r2SCAN meta-GGA run on rhombohedral CdSnF6 (space group No. 148) finished: unit cell volume (hexagonal axes, Z = 3) = 355.5 Å³
r²SCAN+rVV10 run on Cs3Ho2Br9 (space group R-3c) finished: unit cell volume (hexagonal axes) = 3001 Å³, number of atoms in the cell = 84, volume per atom = 35.73 Å³
r2SCAN meta-GGA run on orthorhombic InCuHfSe3 (space group No. 63) finished: unit cell volume (24 atoms) = 559.5 Å³
TPSS run on orthorhombic MnCoPtNi (space group No. 47) finished: unit cell volume = 49.14 Å³, number of formula units Z = 1
r2SCAN meta-GGA run on Sc3NiGa2Al3 (space group P-62m) finished: unit cell volume (Z = 1) = 153.2 Å³, volume per atom = 17.02 Å³
PET-MAD-S 1.6+D3(BJ) (machine-learned potential) run on CuAu-ordered CuInS2 finished: unit cell volume (4 atoms) = 83.44 Å³
GGA-PBEsol run on Ba3MgNb2O9 (space group P-3m1) finished: unit cell volume (Z = 1) = 202.7 Å³
r²SCAN+rVV10 run on triclinic Na24Er7BiBr48 (space group No. 2) finished: unit cell volume (Z = 1) = 2274 Å³, volume per atom = 28.43 Å³
r²SCAN+rVV10 run on monoclinic K2TcI2Cl4 (space group No. 12) finished: unit cell volume = 548.1 Å³, number of atoms in the cell = 18
MACE-MPA-0 (machine-learned potential) run on tetragonal Nb2MoRu4Cu (space group No. 123) (remark: doubtful: it relaxed to a cell whose proportions differ from the given one's by over 8%) finished: unit cell volume = 120.1 Å³, number of formula units Z = 1, volume per atom = 15.02 Å³
r2SCAN meta-GGA run on tetragonal GeBi2Te4 (space group No. 119) finished: unit cell volume = 470.3 Å³, number of atoms in the cell = 14
r2SCAN meta-GGA run on magnetoplumbite-type BaFe12O19 finished: unit cell volume (64 atoms) = 690.6 Å³, volume per atom = 10.79 Å³
PET-OMAD-S (machine-learned potential) run on orthorhombic SnPtS2Te2 (space group No. 44) finished: unit cell volume (24 atoms) = 610.8 Å³
r2SCAN meta-GGA run on Sc2OS (space group R3m) finished: unit cell volume (hexagonal axes, Z = 3) = 171.6 Å³
GGA-PBEsol run on cubic AgYPo2 (space group No. 227) finished: unit cell volume (64 atoms) = 1915 Å³
GGA-PBEsol run on tetragonal Al2CTe (space group No. 115) finished: unit cell volume (Z = 1) = 74.43 Å³
r²SCAN+D4 run on orthorhombic In3GaAs4 (space group No. 25) finished: unit cell volume (8 atoms) = 213.4 Å³, volume per atom = 26.67 Å³
r²SCAN+U run on KMn2GaO6 (space group Cmcm) finished: unit cell volume = 555.2 Å³, number of formula units Z = 4, volume per atom = 13.88 Å³
HISS run on Ni4Ag3In3 (space group P2/m) finished: unit cell volume (Z = 1) = 167.4 Å³
r2SCAN meta-GGA run on ZnSiSb2 (space group I-42d) finished: unit cell volume = 439.4 Å³, number of formula units Z = 4, volume per atom = 27.46 Å³
r²SCAN+D3(BJ)-ATM run on Na2HgSiSe4 (space group I-42m) finished: unit cell volume = 443.4 Å³, number of formula units Z = 2, volume per atom = 27.71 Å³
r²SCAN+rVV10 run on Ge2Sb4Se3Te5 (space group R3m) finished: unit cell volume (hexagonal axes, 42 atoms) = 1176 Å³, volume per atom = 28.00 Å³
OFR2 run on Na2LiRhH6 (space group P-3m1) finished: unit cell volume (Z = 1) = 112.8 Å³
r2SCAN meta-GGA run on Mn2FeBe3 (space group C2/m) finished: unit cell volume (24 atoms) = 235.4 Å³
MACE-MPA-0 (machine-learned potential) run on FeCoCuPb (space group F-43m) finished: unit cell volume (Z = 4) = 235.1 Å³, volume per atom = 14.70 Å³
PET-OMAD-S (machine-learned potential) run on triclinic GePbSi3C4Sn (space group No. 1) finished: unit cell volume = 144.7 Å³, number of formula units Z = 1
r²SCAN+D4 run on trigonal Be2BiI (space group No. 156) finished: unit cell volume (4 atoms) = 109.2 Å³, volume per atom = 27.30 Å³
vdW-DF-cx run on monoclinic CuGeO2 (space group No. 8) (remark: doubtful) finished: unit cell volume = 182.5 Å³, number of atoms in the cell = 16
DFT-LDA run on orthorhombic Pb2GeCdTe4 (space group No. 65) finished: unit cell volume = 474.8 Å³, number of formula units Z = 2, volume per atom = 29.67 Å³
SevenNet-l3i5 (machine-learned potential) run on orthorhombic BaSrCuO3 (space group No. 59) finished: unit cell volume = 195.7 Å³, number of atoms in the cell = 12
r²SCANh run on triclinic LiAg7B24O40 (space group No. 1) finished: unit cell volume (72 atoms) = 660.2 Å³
SevenNet-0 (machine-learned potential) run on trigonal GaAl5Sb6 (space group No. 156) finished: unit cell volume = 362.8 Å³, number of atoms in the cell = 12, volume per atom = 30.23 Å³